DFT results

Formula  Symmetry  Functional  Unit cell volume (Z = 2) [Å³]
CuCdHgGaS4  I-4  r2SCAN meta-GGA  351.6